r2SCAN predicts that Fe2MnO8Sr3 (space group #123) has an E_form of -2.45 eV/atom. r²SCAN+rVV10 predicts that RhSc6Te2 (space group #189) has a planar-surface α_s of 47 %, a localized surface plasmon resonance quality factor −ε_1/ε_2 at 633 nm of 0.16, a reflectivity at 633 nm of 52 %, a daylight transmittance at a film thickness of 200 nm of 0.0 % and a reflectance difference between polarizations at 633 nm of 6 points. r2SCAN predicts that Mg2Ni3FeO8 (space group R3m) (remark: the magnetic order is undecided) has a max. atomic moment of 3.56 μ_B, a spontaneous magnetization of 0.17 T and an energy by which FM order is favored over the best competing order of -65 meV per magnetic atom. r²SCAN+rVV10 predicts that AlCuRb2Sb2 (space group #59) has a crystallographic density D_x of 4.29 g cm⁻³ and a cohesive energy (E_coh) of 2.89 eV/atom. PBE+D3 predicts that AlSb (space group #216) (-3% biaxial strain in the (110) plane) has an E(ε) − E(0) of 18.80 meV atom⁻¹ and a mean in-plane stress (negative in compression) of -3.422 GPa. r2SCAN gives B5CSc3 (space group #189) a crystallographic density D_x of 3.84 g cm⁻³, a signed distance to the hull of all other phases (positive above) of -12 meV atom⁻¹, a cohesive energy (E_coh) of 6.48 eV/atom and a DOS(E_F) of 0.26 per eV per atom. PBE predicts that GeIrLa (space group #109) has an E_form of -0.83 eV/atom. r²SCAN+U gives CoCsNi2O6 (space group #162) (temperature: 300) a phonon thermal conductivity κ_ph in the direction where it is highest, from the Boltzmann equation with r2SCAN+U at 300 K of 68.22 W m-1 K-1, a lattice thermal conductivity along the least conductive direction at 300 K (r2SCAN+U) of 1.60 W m-1 K-1, a r2SCAN+U anisotropy ratio (max/min) of the lattice thermal conductivity at 300 K of 42.6, an average κ_L at 300 K without isotope scattering (r2SCAN+U, phonon BTE) of 51.53 W m-1 K-1, a mode-averaged phonon linewidth normalized by frequency at 300 K in r2SCAN with a Hubbard U correction of 0.7 % and a four-phonon scattering fraction for heat-carrying modes at 300 K from the Boltzmann transport equation with r2SCAN+U of 7 %. PBEsol gives CdZnS2 (space group P-4m2) a crystallographic density D_x of 4.592 g cm⁻³, a mean nearest-neighbour (NN) spacing of 2.382 Å, a unit cell dimension a of 3.932 Å, a cell length c of 5.657 Å and a Zn-site bond length averaged over the 4 nearest neighbours of 2.340 Å. PET-OMat-S (machine-learned potential) gives TiTaW2 (space group P4/mmm) a softest optical mode frequency at q = 0 (negative if unstable) of 102.5 cm^-1. r2SCAN predicts that O3-NaO2Rh (temperature: 300, grain: 20) has a κ_L along the highest-κ direction at 300 K (r2SCAN, BTE) of 55.44 W m-1 K-1, an average lattice thermal conductivity κ_L at 300 K without isotope scattering (Boltzmann transport equation, r2SCAN) of 40.11 W m-1 K-1, a four-phonon (4ph) share of scattering among the phonons responsible for heat transport at 300 K from the Peierls–Boltzmann equation in r2SCAN of 14 % and a Λ at κ_cum/κ_L = 0.5 (r2SCAN phonon BTE, 300 K) of 74.0 nm. VASP (PBE) gives MoC on 2.5 nm HfO2 and 0.7 nm SiO2, cap plane with 2 Sc a V_th of 0.342 V, a decimal logarithm of the gate-oxide leakage current density of -7.34 A/cm², a Q_ch/q of 4.68 10¹²/cm² and an effective work function of 4.56 eV. r2SCAN predicts that inverse spinel O4SnZn2 (space group #74) has an E_form of -1.72 eV/atom. rev-vdW-DF2 gives Cl6Cs2CuIn (space group #160) a magnetization M of 0.00 μB per atom. PET-OMAD-S (machine-learned potential) gives InN4Sc2Y (space group #166) a softest optical mode frequency at q = 0 (negative if unstable) of 101.2 cm^-1, a lattice thermal conductivity at 300 K, averaged over x, y and z of 9.431 W m-1 K-1, a κ_L perpendicular to c at 300 K of 10.58 W m-1 K-1, a c-axis lattice thermal conductivity at 300 K of 7.129 W m-1 K-1 and a Tr(κ_L)/3 at 300 K with zero isotopic mass variance of 9.435 W m-1 K-1. r²SCAN+rVV10 gives ClF3Ge2 (space group #20) a crystallographic density D_x of 3.50 g cm⁻³, a signed distance to the hull of all other phases (positive above) of 53 meV atom⁻¹ and a cohesive energy (E_coh) of 3.87 eV/atom.